* Mg4Pt2Cu (R-3m): r2SCAN energy above the convex hull 26 meV/atom, cohesive energy (E_coh) 3.77 eV atom⁻¹, D(EF) 0.35 per eV per atom, bare linear specific-heat coefficient γb 5.81 mJ/(mol K²), ρ 7.58 g cm⁻³, DFT+SOC formation energy -0.585 eV atom⁻¹
* Pd₄Ti₂HfSb₄ (I4̄2m, #121): r2SCAN 50 K vibrational entropy 41 J/(mol K), 100 K vibrational entropy 133 J/(mol K), 200 K vibrational entropy 285 J/(mol K), 298 K vibrational entropy 386 J/(mol K), 600 K vibrational entropy 573 J/(mol K), 1000 K vibrational entropy 712 J/(mol K)